Computed values

## SrAu2Zn4 [P42/mnm]
r2SCAN meta-GGA results
position of the reflectivity dip: 470 nm
reflectivity at the dip wavelength: 63 %

## Zn0.1875Mg0.8125S/ZnSe0.8125Te0.1875 on ZnSe(001)
HSE06+SOC results
conduction-band edge of the second layer above that of the first layer: -0.353 eV
valence-band edge of the first layer above that of the second layer: -1.806 eV
calculated bandgap of the first layer: 4.164 eV
calculated bandgap of the second layer: 2.005 eV

## GeI2 [P63mc]
r²SCAN+rVV10 results
mh (∥ ab): 1.8 m_e
mh* along c: 1.3 m_e

## NiZnAl [P42/mmc]
r2SCAN meta-GGA results
calculated band gap: 0.0 eV

## Ni3SnN [Pm-3m], +1.5% biaxial strain in the (111) plane
PBEsol+DMFT results
largest persistent d-electron local moment in the paramagnet: 0.076 μ_B
largest instantaneous d-shell moment m_inst: 1.018 μ_B
mass enhancement factor: 1.318

## Mg14ZnNiO16 [P4/mmm]
r²SCAN+U results
root-mean-square displacement of oxygen along the c axis at 298 K: 0.063 Å
rms displacement of O perpendicular to c at 298 K: 0.063 Å

## Mn4Pd15Au [P4/mmm]
r2SCAN meta-GGA results
Fermi-level DOS including spin-orbit effects: 0.85 per eV per atom

## defect chalcopyrite ZnGa2Se4 [I-4]
HSE06 hybrid DFT results
calculated band gap: 2.5 eV
experimental value: band gap 2.2 eV (defect chalcopyrite, 298 K, approximate)

## orthorhombic Pd2B(010) deposited on β-Mo2N(001)
r²SCAN+rVV10 results
work of separation per unit area: 2.86 J m-2
shortest interatomic distance across the interface: 2.17 Å
interfacial contact potential: 0.86 eV

## Ni2FeS4 [Imma]
r2SCAN meta-GGA results
magnetization M: 0.2 Bohr magnetons per atom

## Fe2PS3 [Pm]
r2SCAN meta-GGA results
density of states at the Fermi level: 0.097 per eV per atom

## Ni8Ir [I4/mmm]
r2SCAN meta-GGA results
density of states at the Fermi level: 1.01 per eV per atom